Task: estimate the r²SCAN result for KFe<sub>12</sub>As<sub>6</sub> (P-31m).
Answer: net spin moment 1.6 μB per atom

Q: What does r2SCAN+rVV10 give for PdCrSe3 (P-31m) (remark: the magnetic order is undecided)?
A: The net spin moment is 0.1 μB per atom.